formula; space group; case; functional; remark; highest stable charge state [e]; lowest stable charge state [e]
4H-SiC; P6_3mc; B–B defect pair (B_C–B_C); HSE06 hybrid DFT; shallow levels aren't counted; 1; -2
wurtzite GaN; P63mc; Fe on Ga's site next to interstitial N; HSE06 hybrid DFT; shallow levels aren't counted; 2; -1